According to DFT-LDA, cubic CaO$_{3}$Sn (remark: without LO-TO splitting) has a highest-frequency Γ mode without LO–TO splitting of 776 cm-1. At the HSE06 hybrid DFT level, a (110) slab of tetragonal CoFe$_{4}$NiPt$_{2}$ [P4mm] (5.7-Å-thick slab) shows a magnetization M of 2.04 μB per atom. At the r2SCAN meta-GGA level, cubic La$_{7}$Sb [Fm$\bar{3}$m] shows a N_5d(E$_{F}$) of La in states/(eV·La atom) of 0.89, a N_4f(E$_{F}$) of La in states/(eV·La atom) of 0.098, a N_5s(E$_{F}$) of Sb in states/(eV·Sb atom) of 0.005 and a N_5p(E$_{F}$) of Sb in states/(eV·Sb atom) of 0.18. At the r2SCAN+rVV10 level, rhombohedral Ni$_{2}$PdY$_{4}$Zn [R$\bar{3}$m] shows an electronic density of states near the Fermi level (within about 0.2 eV) of 0.683 states/eV per atom.